Formula, Symmetry, Functional, Remark, Magnetic moment per formula unit [μB]
tetragonal SrPbSeS, P4/mmm, r2SCAN+rVV10, -, 0.00
tetragonal Ca2Zr2Co3Si3, P4/nmm, r2SCAN meta-GGA, the magnetic order is undecided, 0.00
rhombohedral Sc2FeCo3, R-3m, HSE06 hybrid DFT, -, 5.31
orthorhombic SrCaPb, Pnma, HSE06 hybrid DFT, -, 0.00
orthorhombic Mn2Co3Al, Cmmm, BEEF-vdW, -, 8.08
trigonal Rb3U2NpO9, P-3m1, r2SCAN meta-GGA, -, 0.00
orthorhombic BaTe2O6, Cmcm, r2SCAN0, -, 0.00
trigonal CaZn2P2, P-3m1, r2SCANh, -, 0.00
trigonal CrPCl, P3m1, rev-vdW-DF2, another spin order may be lower, 2.00
orthorhombic CsSc3O5, Pmmm, r2SCAN meta-GGA, -, 0.00
monoclinic Ti2SnO5, C2/m, r2SCAN+rVV10, -, 0.00
hexagonal ZrPdSn, P63/mmc, r2SCANh, -, 0.00
rhombohedral CaAl2S4 (calcium thioaluminate), R-3m, rev-vdW-DF2, -, 0.00
rhombohedral CoCr2SnO6, R3, BEEF-vdW, another spin order may be lower, 3.0
tetragonal MgTaN2, I41/amd, r2SCAN meta-GGA, -, 0.00
tetragonal FeNiCu2, I-4m2, DFT-LDA, another spin order may be lower, 3.25